Calculated properties

r2SCAN run on intermetallic Ba2Pd4CuGa3 [P-4m2, tetragonal] finished: magnitude of C_Q(Cu) = 9.01 MHz, Cu NQR frequency ν_NQR (highest line) = 4.50 MHz